{"compound": "monoclinic Hf1 S3 Te1 Zr1", "space_group": "P2/m", "system": "antimony at the hafnium position (Sb_Hf) (4-fold site), 1 out of 4", "method": "HSE06+D3(BJ)", "remark": "doubtful: it includes the strain energy of another functional's geometry", "ΔE_sub [eV]": 4.32}
{"compound": "Sc3Pt7Si4", "space_group": "P-1", "system": "Hf substituting for Sc (16-fold site), 1 in 6", "method": "mBEEF", "remark": "doubtful: it includes the strain energy of another functional's geometry", "ΔE_sub [eV]": 1.04}